* C₅H₃N₃O₂ in P2₁/c: r2SCAN+rVV10 electron density-of-states effective mass 2.2 m0, CB effective density of states at 300 K 7.9e+19 cm⁻³, energy of the next conduction band above the lowest one 0.16 eV, effective mass (holes) 3.4 m0, effective hole mass for density of states calculations 3.7 m0, valence band effective density of states Nv at 300 K 1.8e+20 cm⁻³
* TlNiO3 in Pnma: r2SCAN+U total magnetic moment per atom 0.2 μB/atom
* YInO3 in P63cm: r2SCAN in-plane (ab) electron effective mass 0.40 m0, conduction-band effective mass along c 0.43 m0
* Mn₃SnC in Pm3̄m: r2SCAN absorption cross section per particle volume (C_abs/V) for a small sphere immersed in water, 400 to 700 nm 15 μm²/μm³, absorption cross section per particle volume (C_abs/V) for a small sphere immersed in water, 700 to 1350 nm 5.4 μm²/μm³